Hf3NbCN3 (P3m1) by HSE06 hybrid DFT → calculated electronic band gap 0.0 eV
tetragonal Ni3P (trinickel phosphide) (#82) by GGA-PBEsol → orientation-averaged shear modulus G 64.7 GPa, effective isotropic Young modulus Y 178 GPa, isotropic Poisson's ratio 0.371, stiffness matrix element C11 297 GPa, stiffness matrix element C12 203 GPa, stiffness matrix element C13 189 GPa
hexagonal Ba2 Bi2 Cu1 Li1 (#187) by GGA-PBEsol (remark: without LO-TO splitting) → highest-frequency Γ mode without LO–TO splitting 355 cm-1
SrSi7P10 (P1), S on P's site, site 1a at 0.55 0.16 0.91, in the growth that favours it most by r2SCAN with HSE06 band edges → formation energy (charge +1, Fermi level at VBM) -0.22 eV, formation energy (charge 0, Fermi level at VBM) 1.12 eV, formation energy (charge -1, Fermi level at VBM) 3.17 eV
Pt7Ni2 (P-31m) by r2SCAN meta-GGA → mean atomic volume 15 Å³ per atom
tetragonal Al4 In1 Sr2 Zn3 (#115) by r2SCAN meta-GGA → DOS at EF 0.32 per eV per atom
monoclinic Na4 O3 Sn1 (#9) by r2SCAN meta-GGA → Froehlich coupling parameter of the electron polaron 4.21, polaronic binding energy of a conduction electron 185 meV, Fröhlich electron-phonon coupling parameter for holes 4.49, polaronic binding energy of a hole 200 meV, mean energy of the longitudinal polar phonons 41 meV
monoclinic Nb5 Ta2 W5 (#12) by r2SCAN meta-GGA → bulk modulus K 230 GPa
monoclinic Cl2 Te2 Th1 (#12) by r2SCAN+rVV10 → Cl quadrupolar coupling constant CQ (absolute value) 8.85 MHz, highest NQR transition frequency for Cl 4.87 MHz
rhombohedral Na1 S4 Sc3 (#166) by r2SCAN+rVV10, from the optical spectrum → ħω_p (Drude) 3.55 eV
KYMnS3 (Cmcm) by r2SCAN+rVV10 → total magnetic moment per atom 0.0 μ_B/atom
(10-14)-oriented rhombohedral C1 Cl1 Cs3 O3 surface (#167) by band alignment in G0W0 (on r2SCAN's bands) → E_vac − E_VBM at the G0W0 level 5.95 eV, surface one-shot GW electron affinity at the most stable facet -0.47 eV
triclinic Ba2 Mg1 O14 Si4 V2 (#1) by r2SCAN+U → elastic stiffness constant C44 37.1 GPa, elastic stiffness constant C55 23.7 GPa, elastic stiffness constant C66 49.0 GPa, elastic stiffness constant C14 1.0 GPa, elastic stiffness constant C15 -1.0 GPa, elastic stiffness constant C16 -1.8 GPa
cubic Ba2 Bi1 In1 O6 (#225) by r2SCAN meta-GGA (remark: has imaginary modes; may be too low, without LO-TO splitting) → upper limit of the phonon spectrum 705 cm-1
trigonal Re1 S3 Se1 Ti1 (#156) by r2SCAN+D3(BJ) (remark: without LO-TO splitting) → highest-frequency Γ mode without LO–TO splitting 416 cm-1
CuPtNiAl3 (P4mm) by DFT-LDA → mean atomic volume 13 Å³ per atom